Computed values

In₅SnSb₃Te (space group P1, No. 1), uniaxially strained by -2.4% along [010] by DFT (r2SCAN) => maximum distance from Sb to its first-shell neighbors 2.846 Å, average lateral strain 0.714 %